[DFT (r2SCAN)] tetragonal Ca3SnS4(001) surface (P4/mmm, #123), SnS-terminated, with CaS beneath, from the bulk band edges: E_vac − E_CBM = 3.70 eV